DFT results

| formula | space group | system | functional | 100 × F<sub>cubic</sub>/F<sub>harmonic</sub> at classical thermal displacements | percentage contribution of four-phonon processes to the scattering of heat-carrying phonons | coherences' conductivity κ<sub>C</sub> as a percentage of total lattice thermal conductivity |
|---|---|---|---|---|---|---|
| Mg2Cr3VS8 | R-3m | at 600 K | DFT (r2SCAN) | 24 | 9 | 12 |
| Bi1 Lu1 O4 | C2/c, #15 | at T = 300 K | DFT (r2SCAN) | 16 | 7 | 10 |